Computed values

formula & space group & system & method & remark & result \\
\hline
Ta2Nb10RhAu3 & Pmmm & - & r2SCAN, from the optical spectrum & - & free-carrier plasma frequency ω$_{p}$ 2.65 eV \\
UFe2B6 & Immm & - & r2SCAN meta-GGA & - & U 6d PDOS at E$_{F}$ (states/eV/U atom) 0.15; U 5f PDOS at E$_{F}$ (states/eV/U atom) 2.10; Fe 3d PDOS at E$_{F}$ (states/eV/Fe atom) 0.89; B 2p PDOS at E$_{F}$ (states/eV/B atom) 0.10 \\
(110) Cu1 Ho5 S4 surface & I4/m & - & r2SCAN meta-GGA & - & work function 2.8 eV \\
V2RuGa & Immm & - & r2SCAN meta-GGA & - & elastic constant C$_{44}$ 74.9 GPa; elastic constant C$_{55}$ 132 GPa; elastic constant C$_{66}$ 107 GPa \\
Al1 Sr12 Zn6 & Im$\bar{3}$ & - & r2SCAN meta-GGA & - & number of electrons per f.u. not assigned to any atom 1.03 \\
(101) Ba1 Ir2 Sn2 surface & I4/mmm & 12.5 Å thick film & HSE06 hybrid DFT & doubtful: it includes the strain energy of another functional's geometry & surface formation energy 1.0 J/m² \\
lutetium titanate (Lu$_{2}$Ti$_{2}$O$_{7}$) & C2/m & positive charge carriers (holes) & r2SCAN with spin–orbit coupling & - & Seebeck coefficient at 300 K and a carrier concentration of 1e+18 cm⁻³ 622 uV/K; Seebeck coefficient at 300 K and a carrier concentration of 1e+19 cm⁻³ 425 uV/K; Seebeck coefficient at 300 K and a carrier concentration of 1e+20 cm⁻³ 240 uV/K; Seebeck coefficient at 300 K and a carrier concentration of 1e+21 cm⁻³ 108 uV/K \\
Zr4MnBi2 & I4/mcm & - & r2SCAN meta-GGA & - & modulus of the manganese nuclear quadrupole coupling e²Qq/h 7.81 MHz; highest-frequency Mn NQR line 2.34 MHz; principal component of the electric field gradient at the bismuth site 19.7 ×10²¹ V/m²; quadrupole asymmetry parameter for bismuth 0.32; modulus of the bismuth nuclear quadrupole coupling e²Qq/h 201 MHz; highest-frequency Bi NQR line 33.2 MHz \\
P42/mnm SnO2(110) on Pnma GeS(100) & - & - & r2SCAN+rVV10 & - & interface separation energy 0.65 J/m²; shortest interfacial contact distance 1.99 Å; potential step due to the interface dipole 1.10 eV \\
As3 B5 P1 Sb1 & R3m & -0.5% biaxial strain parallel to (0001) & DFT (PBEsol) & - & m$_{e}$* 0.31 m_e \\
Ni3 Pt1 & C2/m & - & r2SCAN meta-GGA & - & Ni–Ni nearest-neighbor distance 2.48 Å; shortest Ni–Pt bond length 2.56 Å \\
C$_{16}$H$_{32}$CoN$_{2}$O$_{16}$P$_{4}$ & P$\bar{1}$ & - & r2SCAN+rVV10 shifted to the HSE06 gap & - & long-wavelength refractive index 1.54; electronic contribution to the dielectric constant 2.38; RI at 589 nm 1.56; zero-frequency electronic birefringence Δn(0) 0.117; refractive-index anisotropy at 589 nm 0.123; ν$_{d}$ 67 \\
Bi1 F1 O4 S1 & C2/m & - & r2SCAN meta-GGA & - & shortest S–O bond length 1.45 Å; shortest Bi–F bond length 2.20 Å \\
SrAlAsTe & Pca21 & - & HSE06 hybrid DFT & - & computed min. direct gap 2.20 eV; computed electronic band gap E$_{g}$ with SOC included 2.00 eV; D$_{calc}$ 4.14 g/cc; formation energy ΔE$_{cp}$ relative to the most competing phases 165 meV atom⁻¹ \\
TlGeS2 & Pnma & Cl on S's site, site 4c at 0.01 0.25 0.92, in the growth that favours it most & r2SCAN+rVV10 with HSE06 band edges & - & formation energy at the VBM for charge state +1 -0.50 eV; formation energy at the VBM for charge state -1 1.94 eV \\
Au6 Ge1 Sr1 & R$\bar{3}$m & - & r2SCAN meta-GGA & - & Sr 4d PDOS at E$_{F}$ (states/eV/Sr atom) 0.28; Au 5d PDOS at E$_{F}$ (states/eV/Au atom) 0.083; Ge 4s PDOS at E$_{F}$ (states/eV/Ge atom) 0.091; Ge 4p PDOS at E$_{F}$ (states/eV/Ge atom) 0.62 \\
La4SbS3 & Pmmm & - & r2SCAN+rVV10 & - & volume-normalized absorption cross section of a small nanosphere in water (400–700 nm) 18 μm²/μm³; volume-normalized absorption cross section of a small nanosphere in water (700–1350 nm) 24 μm²/μm³ \\
Al1 C2 Fe6 Sn1 & P4/mmm & P4/mmm ordering, 33% unlike pairs & HSE06 hybrid DFT & - & near-Fermi-level density of states (DOS, window half-width ≈ 0.4 eV) 0.293 states/eV per atom; spin polarization around the Fermi energy -38.56 %; largest on-site spin moment 2.570 μB \\
Fm-3m ThN(100) on Fd-3m La2Zr2O7(110) & - & - & r2SCAN+rVV10 & this method failed a lab check: work of separation & interface separation energy 1.53 J/m² \\
Mo6 Se8 Sm1 & R$\bar{3}$ & - & r2SCAN meta-GGA & - & CIELAB lightness L* 71; a* (CIELAB colour) 0.00; CIELAB b* (+ yellow, − blue) 0.00; CIELAB chroma 0.00 \\
CdTe/Cd0.6875Mg0.3125Te on Cd0.6875Mg0.3125Te(001) & - & - & HSE06 with spin–orbit coupling & - & CBM of the second layer relative to the first layer 0.274 eV; VBM of the first layer relative to the second layer 0.207 eV; computed bandgap of the first layer 1.26 eV; computed bandgap of the second layer 1.74 eV \\
As2 K4 O5 & Cm & - & r2SCAN shifted to the HSE06 gap & - & threshold energy for direct absorption of 1 per micrometer 4.78 eV; computed absorption threshold measured from the band-gap energy 0.12 eV; threshold energy for direct absorption of 10 per micrometer 4.88 eV; direct absorption coefficient at 589 nm 0.00 per μm; limiting efficiency of a 0.5-micrometre-thick solar cell based on the direct absorption spectrum 0.0 % \\
Cu1 In2 Mn1 Rh4 & P4/mmm & - & r2SCAN with spin–orbit coupling & - & magnetocrystalline anisotropy constant 0.19 MJ/m³ \\
Cu2 Pt2 Ti1 & C2/m & - & r2SCAN meta-GGA & - & elastic constant C$_{11}$ 299 GPa; elastic constant C$_{12}$ 190 GPa; elastic constant C$_{13}$ 146 GPa; elastic constant C$_{22}$ 266 GPa; elastic constant C$_{23}$ 171 GPa; elastic constant C$_{33}$ 287 GPa \\
Sc2Pt2GaAl3 & Cm & - & r2SCAN meta-GGA & - & bandwidth of hyperbolic dispersion 0.00 eV; absorptive part ε$_{2}$ of the interband dielectric function averaged from 800 to 2500 nm 28 \\
Ni(C$_{2}$H$_{3}$N)$_{2}$Br$_{2}$·4H$_{2}$O & P2$_{1}$/c & - & r2SCAN+rVV10 & the magnetic order is undecided & largest site-resolved magnetic moment 1.69 μB; μ$_{0M}$ 0.08 T; min(E$_{non}$-FM) − E$_{FM}$ 0.0 meV per magnetic atom \\
Cs1 Nb1 O4 Tl2 & Pmn2$_{1}$ & - & r2SCAN+rVV10 & - & average volume of cesium atoms by Bader partitioning 37.3 Å^3; average volume of thallium atoms by Bader partitioning 31.0 Å^3; average volume of niobium atoms by Bader partitioning 11.9 Å^3; average volume of oxygen atoms by Bader partitioning 18.6 Å^3 \\
(10$\bar{1}$0) strontium hexagallate magnetoplumbite surface & - & top layer Sr (out of SrGa$_{6}$O$_{2}$), then O, a half-occupied layer of O, Ga$_{6}$O$_{2}$ (out of SrGa$_{6}$O$_{2}$) and 2 O & r2SCAN meta-GGA & - & surface formation energy 1.7 J/m² \\
ZnTiF$_{6}$·6H$_{2}$O & R$\bar{3}$ & - & r2SCAN+rVV10 & - & energy offset between the first and second valence bands 0.00 eV \\
Ti2TaZn & P4/mmm & - & r2SCAN meta-GGA & - & lowest optical-branch frequency at the BZ center (negative for an imaginary mode) 130.7 cm-1 \\
Ag1 Dy1 O2 & R$\bar{3}$m & - & r2SCAN meta-GGA & 4f moments left out & magnetization M 0.0 μ_B/atom \\
F6 Mg2 Mn1 & P4$_{2}$/mnm & - & r2SCAN+U & - & convex hull distance ΔE$_{hull}$ 7 meV atom⁻¹; D$_{calc}$ 3.46 g/cc \\